| formula | symmetry | functional | result |
|---|---|---|---|
| monoclinic Ta2WNbC2 | No. 6 | r²SCAN | mean distance from the Nb site to its 3 nearest neighbours 2.186 Å |
| monoclinic La6Ge2SbSe3 | No. 12 | r²SCAN+rVV10 | states at the Fermi level per eV per atom of its element (La 5d) 0.32; states at the Fermi level per eV per atom of its element (La 4f) 0.043; states at the Fermi level per eV per atom of its element (Ge 4s) 0.001; states at the Fermi level per eV per atom of its element (Ge 4p) 0.11; states at the Fermi level per eV per atom of its element (Sb 5s) 0.001; states at the Fermi level per eV per atom of its element (Sb 5p) 0.064 |
| PdIn | P213 | vdW-DF3-opt2 | volume 17.9 Å³ per atom |
| melt-quenched amorphous SiScON (34.9 at.% Si, 3 at.% Sc, 37.2 at.% O and 24.8 at.% N) | - | a learned potential | density 2.730 g/cm³; number density 79.780 atoms/nm³; mean coordination of the cations 4.102 |